rhombohedral Rb2Zn3AcF12 [R-3m] was studied in DFT-r2SCAN, where its net moment per formula unit equals 1.00 μB.

cubic Fe3Cu [Pm-3m] was studied in DFT (LDA), where its net moment per formula unit equals 5.31 μB.

Within r2SCAN+U, KFe5Si2O12 [C2] is found to have a net moment per formula unit of 0.00 μB.

tetragonal Ag6ZnIn2 [P42/mnm] was studied in DFT-r2SCAN, where its net moment per formula unit equals 0.00 μB.

Within r2SCAN+rVV10, triclinic MgScSbO5 [P-1] is found to have a net moment per formula unit of 0.00 μB.

Within r2SCAN+U+rVV10, monoclinic CoC4O4·4H2O [C2/c] is found to have a net moment per formula unit of 0.00 μB.

Within r2SCAN+U, monoclinic Cr2ClF5 [C2] is found to have a net moment per formula unit of 0.00 μB.

Within r2SCAN+rVV10, AgAsS2 [Cc] is found to have a net moment per formula unit of 0.00 μB.

orthorhombic Ti3Mg5 [Pmmm] was studied in DFT-PBEsol (remark: another spin order may be lower), where its net moment per formula unit equals 1.96 μB.

Os2IrHg2Zn [P4/mmm] was studied in DFT-r2SCAN, where its net moment per formula unit equals 2.12 μB.

Within r2SCAN+rVV10, orthorhombic Rb2GeCl4 [Pnma] is found to have a net moment per formula unit of 0.00 μB.

Within DFT-r2SCAN, monoclinic Cu2C [P21/m] is found to have a net moment per formula unit of 0.00 μB.